First-principles data

Sc5Se5S2 (No. 12)
functional: DFT-r2SCAN
real permittivity ε′ at 633 nm: 9.1
imaginary part of the dielectric function at 633 nm: 0.79

amorphous Ti65Bi20Pb15 oxide
functional: r2SCAN+rVV10
remark: a learned potential made the glass
vibrational specific heat (harmonic, T = 100 K): 0.176 J g⁻¹ K⁻¹
vibrational specific heat (harmonic, T = 150 K): 0.257 J g⁻¹ K⁻¹
vibrational specific heat (harmonic, T = 200 K): 0.319 J g⁻¹ K⁻¹
vibrational specific heat (harmonic, T = 250 K): 0.365 J g⁻¹ K⁻¹
vibrational specific heat (harmonic, T = 300 K): 0.399 J g⁻¹ K⁻¹
vibrational specific heat (harmonic, T = 400 K): 0.442 J g⁻¹ K⁻¹

GdRh2 (No. 227)
functional: vdW-DF3-opt2
mean atomic volume: 17.6 Å³ per atom

Sn3S2Se4 (No. 156), +1% strain applied along the [0001] axis
functional: HSE06+D3(BJ)
wavenumber of the lowest-lying optical phonon at the Brillouin zone centre (negative if imaginary): 23.44 1/cm

KGaCr2O8 (No. 12), neutral missing oxygen atom (VO) (site 1 of 3), periodic cell with 36 atoms
functional: DFT-PBEsol
remark: doubtful: differences from other cells or methods may come from unequal k-meshes, smearings or other settings
max. atomic spin moment ms: 1.192 μ_B

Pb4FeSb6S14 (P21/c)
functional: PBE+D3
remark: D3 may have made this false
heat of formation: -0.41 eV/atom

Sr3Pd2Sn4 (No. 12)
functional: DFT-r2SCAN
elastic modulus c46: -0.9 GPa

Ba2InGa4Al3 (P-4m2)
functional: DFT-r2SCAN
barium electric field gradient (Vzz): 3.42 ×10²¹ V/m²
Ba-site field-gradient asymmetry parameter: 0.13
size of the Ba NMR quadrupolar coupling CQ: 19.5 MHz
maximum barium nuclear quadrupole resonance (NQR) frequency: 9.77 MHz
indium electric field gradient (Vzz): -8.96 ×10²¹ V/m²
In-site field-gradient asymmetry parameter: 0.00

Sc2RuAl3 (No. 194)
functional: r2SCAN+rVV10
remark: the magnetic order is undecided
largest local moment: 0.13 μ_B
μ_0M_s: 0.05 T
abs(P(EF)): 20 %
magnetic energy difference ΔE = E_other − EFM (lowest-energy other order): 1 meV per magnetic atom

GaAl3As4 (No. 215), gallium-site magnesium (MgGa), growth conditions most conducive to defect formation
functional: r2SCAN with HSE06 band edges
formation energy for EF in the middle of the band gap: 0.35 eV

a-TeO2, tellurium-site nickel (NiTe)
functional: DFT-HSE06
remark: this method missed its lab check; a learned potential made the glass
site-to-site standard deviation of the vertical transition level (+1 → 0) relative to the valence band maximum: 0.33 eV
site-to-site standard deviation of the vertical transition level (-1 → -2) relative to the valence band maximum: 0.26 eV

K2NaSnOF5 (No. 107)
functional: SCAN+rVV10
remark: doubtful: it includes the strain energy of another functional's geometry
heat of formation: -2.77 eV/atom

Sr2Rh4BiSb3 (No. 115)
functional: DFT-r2SCAN
density ρ: 8.53 g/cm^3

Rb3AlO3 (No. 12)
functional: DFT-r2SCAN
electronic part of the relative permittivity at the r²SCAN level: 2.77

Ba4AlSi3 (No. 25)
functional: DFT-r2SCAN
remark: metallic, and in good metals electrons carry most of the heat
Pugh ratio (K/G): 1.57
longitudinal speed of sound: 3.74 km/s
vt: 2.19 km/s
average speed of sound: 2.43 km/s
θD: 225 K
κ_min: 0.44 W/mK

tin monosulfide (No. 36), n-type carriers
functional: HSE06+SOC
max. power factor/τ (T = 300 K): 15 ×10¹⁰ W/(m K² s)
max. power factor/τ (T = 600 K): 54 ×10¹⁰ W/(m K² s)
max. power factor/τ (T = 900 K): 100 ×10¹⁰ W/(m K² s)

Ti3Ga2 (No. 127)
functional: r2SCAN+SOC
electronic density of states near the Fermi level (within about 0.2 eV): 1.168 states/eV per atom

In5P4Sb (No. 119)
functional: DFT-PBEsol
wavenumber of the lowest-lying optical phonon at the Brillouin zone centre (negative if imaginary): 35.80 1/cm

Ag5In (R32)
functional: DFT (LDA)
electronic density of states near the Fermi level (within about 0.2 eV): 0.278 states/eV per atom

Ga5N2PAs2 (No. 160)
functional: PET-OMAD-S (machine-learned potential)
remark: without LO-TO splitting
maximum zone-center phonon frequency (no LO-TO splitting): 605 1/cm

Y2PdTe (No. 63)
functional: r2SCAN+rVV10
mean atomic volume: 25.7 Å³ per atom

Al2BiSe (No. 166)
functional: PET-MAD-S 1.6 (machine-learned potential)
wavenumber of the lowest-lying optical phonon at the Brillouin zone centre (negative if imaginary): 31.73 1/cm

Sr2CeCu2Se5 (No. 12)
functional: DFT-r2SCAN
electron density-of-states effective mass: 23 m₀
effective density of states in the conduction band at room temperature: 2.7e+21 cm^-3
gap to the next-higher conduction band: 0.00 eV
hole effective mass: 1.6 m₀
hole density-of-states effective mass: 2.5 m₀
effective DOS Nv (T = 300 K): 1e+20 cm^-3

C11H11ClN2O3 (P-1)
functional: r2SCAN+rVV10
G-modulus: 4.6 GPa
elastic modulus: 12.6 GPa
Poisson's ratio: 0.36
density ρ: 1.60 g/cm^3
incompressibility K: 13.5 GPa
elastic anisotropy index Aᵁ: 7.6